Computed values

Mn2 Nb1 V1 (space group Fm-3m) by r2SCAN => orbital-resolved DOS at E_F for Nb 4d (eV⁻¹ per Nb atom) 0.54, orbital-resolved DOS at E_F for V 3d (eV⁻¹ per V atom) 0.37, orbital-resolved DOS at E_F for Mn 3d (eV⁻¹ per Mn atom) 0.51
La2Zn3Ga2 (space group C2/m) by HSE12 => calculated bandgap energy 0.00 eV
Se5 Sn2 Y4 (space group Immm) by r2SCAN => ρ 5.50 g cm⁻³, decomposition energy (negative if stable) 73 meV/atom, cohesive energy 4.95 eV per atom, DOS at E_F 0.23 per eV per atom
Ac1 Al2 Sc1 Zn2 (space group P-3m1) by r2SCAN => CIELAB lightness L* 77, a* value 1, CIE b* -1, C*_ab 1
MnGa2O4 (space group Fd-3m) by r2SCAN+U => elastic tensor component C11 244 GPa, elastic tensor component C12 156 GPa, elastic tensor component C44 94.8 GPa
Ca5 O6 Zn1 (space group C2/m) by HSE06 => calculated bandgap energy 5.15 eV
As1 Pd2 Y5 (space group I4/mcm) by r2SCAN => λ at the reflectance dip 450 nm, R_min at the reflectivity dip 28 %
O6 Ti2 V1 (space group Pnnm), (001) surface, film thickness 12.4 Å by PBEsol+DMFT => calculated bandgap energy 0.38 eV
Ba2DyCu3O7 (space group Pmmm) by r2SCAN => mean Ba Bader volume 21.8 Å^3, mean Dy Bader volume 12.7 Å^3, mean Cu Bader volume 10.4 Å^3, mean O Bader volume 12.1 Å^3
Ni2 Sc1 Si4 Y1 (space group Amm2) by r2SCAN => interband ε_2 averaged over 800–2500 nm 22
In1 Lu2 N5 Sc2 (space group C2) by r2SCAN => reciprocal of the direction-averaged inverse hole effective mass 0.449 m₀
defect chalcopyrite CdAl2Te4 by PBEsol (remark: doubtful) => effective mass of electrons 0.30 m₀